- BiInSe$_3$ (R3m): PBE+D3(BJ) cell volume (hexagonal axes, 15 atoms) 399.1 Å³, volume per atom 26.61 Å³